Computed values

tetragonal FeRhCu2 (P4/mmm) by r2SCAN => cell volume V (Z = 1) 49.83 Å³
monoclinic Ni4Cd3Si3 (Pm) by SevenNet-0 (machine-learned potential) (remark: doubtful: it relaxed to a cell whose proportions differ from the given one's by over 8%) => cell volume V (Z = 1) 152.8 Å³
rhombohedral potassium niobate by SevenNet-0+D3(BJ) (machine-learned potential) => cell volume V (hexagonal axes, Z = 3) 200.1 Å³
trigonal Hf2C (P-3m1) by PBEsol => cell volume V 48.19 Å³, number of atoms in the cell 3, volume per atom 16.06 Å³
trigonal LuAgSe2 (P-3m1) by r²SCAN+rVV10 => cell volume V 91.20 Å³, number of formula units Z 1
GeZrO4 (P-4m2) by PBE => cell volume V 66.44 Å³, number of formula units Z 1
tetragonal PdCuSn4 (P4/mmm) by PBEsol => cell volume V (Z = 1) 132.1 Å³
monoclinic HfTiO4 (hafnium titanate) (P21/m) by MACE-MPA-0 (machine-learned potential) => cell volume V (12 atoms) 142.6 Å³, volume per atom 11.88 Å³
trigonal GeSSe (P3m1) by PBE+D3(BJ) => cell volume V 124.1 Å³, number of atoms in the cell 6
trigonal Zn2Ga3Ge5 (P-3m1) by PBEsol => cell volume V 418.0 Å³, number of formula units Z 2
tetragonal Cu2HgSiS4 (I-42m) by r2SCAN => cell volume V 307.3 Å³, number of atoms in the cell 16
tetragonal YB4 (yttrium tetraboride) (P4/mbm) by revTPSS => cell volume V (20 atoms) 200.2 Å³